Task: estimate the SCAN result for a freestanding sheet of W₄SSe₇ in Cm, No. 8 (2-layer-thick film) (remark: doubtful).
Answer: surface ionisation energy 5.06 eV

Q: What does r2SCAN+rVV10 with independent particles and G0W0's gap, where absorption reaches 1 per μm give for Ba₃NaSiSb in Pmn2₁, No. 31?
A: The absorption onset (α = 1 μm⁻¹) is 0.69 eV.